DFT results

r2SCAN+D3(BJ) run on SnZrTe₄ (Cmc2₁, #36), isolated sheet, 2L finished: theoretical band gap E_g = 0.61 eV